Computed values

| formula | symmetry | theory | computed least direct gap with spin-orbit coupling [eV] |
|---|---|---|---|
| KNaSn2I6 | R3 | r2SCAN+rVV10 | 1.17 |
| PbBaBr<sub>4</sub> | P4/mmm, #123 | r2SCAN+rVV10 | 2.59 |
| barium platinate | C2/m, monoclinic | r2SCAN | 1.49 |
| C<sub>10</sub>H<sub>11</sub>BrN<sub>3</sub>O<sub>3</sub>Re | P-1, #2 | r2SCAN+rVV10 | 2.59 |
| AgTl<sub>2</sub>AsCl<sub>6</sub> | I4/m, #87 | r2SCAN+rVV10 | 2.59 |
| AlNaTe<sub>2</sub> | I4/mcm, #140 | r2SCAN+rVV10 | 1.73 |
| K<sub>4</sub>P<sub>21</sub>I | Cmcm, #63 | r2SCAN+rVV10 | 1.40 |
| C7H8CuIN2O | P-1 | r2SCAN+rVV10 | 1.72 |